Mn1 Se4 V1 in P2/m by HSE06 hybrid DFT => calculated band gap 0.0 eV
Ag1 Ba2 S5 U1 in Cmc2₁ by r2SCAN+rVV10 => effective mass of electrons 13.00 m₀